DFT results

Within HSE06 hybrid DFT, CsLiI2 [P4/nmm] (+3% uniaxial strain along [001]) is found to have a calculated band gap of 4.53 eV.

MgTaAu6 [P4/mmm, No. 123] was studied in PBEsol+SOC, where its calculated band gap equals 0.00 eV.

Ga2Al8P4Sb5As [C2, No. 5] was studied in B3LYP, where its calculated band gap equals 1.90 eV.

Within DFT (PBEsol), SrMg2PtZn [I4mm] is found to have a calculated band gap of 0.00 eV.

Within MS-B86bl, Mg2Zn3CdSe4Te2 [P1, No. 1] is found to have a calculated band gap of 1.72 eV.

Within HSE06 hybrid DFT, AgIn2Te3I [P1, No. 1] is found to have a calculated band gap of 1.64 eV.

Within HISS, Ta8Pd [I4/mmm, No. 139] is found to have a calculated band gap of 0.00 eV.

Within HSE12s, a (110)-oriented surface of Ru4Ir4Ni [I4/mmm, No. 139] (d_slab = 11.3 Å) is found to have a calculated band gap of 0.00 eV.

In4AsPBi2 [I-4] (+1.5% biaxial strain in the (001) plane, other dimensions held) was studied in sX-LDA, where its calculated band gap equals 0.00 eV.

A (010)-oriented surface of Mg2PtPd3 [Cmmm, No. 65] (d_slab = 6.1 Å) was studied in DFT (PBEsol), where its calculated band gap equals 0.00 eV.

Ba2Cu2US5 [C2/m, No. 12] was studied in HSE06 hybrid DFT, where its calculated band gap equals 1.69 eV.

SrZrO3 [R-3c] was studied in HSE06 hybrid DFT (remark: doubtful), where its calculated band gap equals 5.28 eV.